First-principles data

With GGA-PBEsol, we obtain for LaCuNb2O7Cl (P4/mmm) a cell volume V (12 atoms) of 173.0 Å³ and a volume per atom of 14.42 Å³.
With r²SCAN, we obtain for thallium(III) selenide (C2/c) a cell volume V (Z = 4) of 576.7 Å³.
Calculations on silicon (P42/ncm) with r²SCAN yield a cell volume V of 250.1 Å³ and a number of atoms in the cell of 12.
Calculations on YAg5 (P6/mmm) with r²SCAN yield a cell volume V (6 atoms) of 121.6 Å³.
With r²SCAN, we obtain for Tc3Co (P63/mmc) a cell volume V of 105.2 Å³ and a number of atoms in the cell of 8.
Calculations on CrB-type NbB (Cmcm) with PET-MAD-S 1.6 (machine-learned potential) yield a cell volume V of 91.81 Å³ and a number of atoms in the cell of 8.
Calculations on silica (I-4) with non-SCC DFTB (tight binding) (remark: doubtful) yield a cell volume V of 357.2 Å³ and a number of formula units Z of 8.
Calculations on Li2CaOSe (P4/mmm) with r2SCAN+D4 yield a cell volume V (5 atoms) of 76.69 Å³.
Calculations on barium zinc tungstate (Fm-3m) with r²SCAN yield a cell volume V (Z = 4) of 536.8 Å³.
With r²SCAN, we obtain for MnCo4GaAl4 (R-3m) a cell volume V (hexagonal axes) of 358.5 Å³, a number of formula units Z of 3 and a volume per atom of 11.95 Å³.
Calculations on PrNiO3 perovskite (Pnma) with r2SCAN+U yield a cell volume V (20 atoms) of 225.2 Å³ and a volume per atom of 11.26 Å³.
With DFT-LDA, we obtain for B3AlP3Sb (Cm) a cell volume V of 236.7 Å³ and a number of formula units Z of 2.
Calculations on AgSc3As2Se2 (P-4m2) with r2SCAN+SOC yield a cell volume V of 223.0 Å³ and a number of formula units Z of 1.
Calculations on Cs2FeF6 (I4/mmm) with GGA-PBE yield a cell volume V (Z = 2) of 387.2 Å³ and a volume per atom of 21.51 Å³.
With GGA-PBEsol, we obtain for ordered Cs1.5K0.5S (P-4m2) a cell volume V of 244.8 Å³ and a number of atoms in the cell of 6.
Calculations on Zr3ReAl3Si2 (P-62m) with PET-OMAD-S (machine-learned potential) yield a cell volume V (Z = 1) of 152.5 Å³.